DFT results

| Crystal | Space group | System | Theory | Result |
|---|---|---|---|---|
| RaKBP$_{2}$O$_{8}$ | Cc | - | r²SCAN | shortest B–O bond length 1.45 Å; shortest P–O bond length 1.50 Å; shortest Ra–O bond length 2.73 Å; shortest K–O bond length 2.74 Å |
| ST12 Ge | - | - | r²SCAN | max. EO coefficient r$_{ij}$ 0.07 pm/V; maximum electro-optic figure of merit n³r 8.27 pm/V; maximum electro-optic figure of merit n³r/ε (ε along the field) 0.29 pm/V |
| Cd$_{2}$HgSSe$_{2}$ | Cm | - | GGA-PBEsol | cell volume per atom 27.2 Å^3/atom |
| Sc-Nb-Ni-Sn compound ScNbNi$_{2}$Sn$_{2}$ | R3m | - | perturbation theory (r²SCAN) | optical dielectric constant (AMSET input) 20.9 |
| MnAl2Se2S2 | C2 | at 600 K | r²SCAN | lattice thermal conductivity along the a axis within a single 100 nm grain 2.1 W m⁻¹ K⁻¹; b-axis κ$_{ph}$ within one 100 nm crystallite 2.6 W m⁻¹ K⁻¹; κ$_{L}$ ∥ c (within one 100 nm grain) 2.2 W m⁻¹ K⁻¹ |
| CsAsF$_{4}$ | C2 | (1 0 0) facet, 19.0 Å thick film | r²SCAN | CBM depth below vacuum 1.87 eV |
| Tb2Sn2O7 | Fd-3m | - | r²SCAN | cell volume per atom 12.8 Å^3/atom |
| cesium nickel sulfide CsNi$_{2}$S$_{3}$ | P-3m1 | - | r²SCAN | hydrostatic pressure coefficient of the energy gap 23.3 meV/GPa; computed change in band gap per unit volumetric strain -0.72 eV; computed slope of the minimum direct gap vs. ln(V/V$_{0}$) -1.30 eV; bulk modulus 31.0 GPa |